Q: What does r2SCAN+D3(BJ)-ATM give for K₂ScF₅ [P4/mmm] (remark: doubtful)?
A: The electron effective mass m* is 3.56 m_e.